Computed values

| compound | symmetry | theory | total magnetic moment [μB per formula unit] |
|---|---|---|---|
| FePd2Pt | P4/mmm | r2SCAN | 4.0 |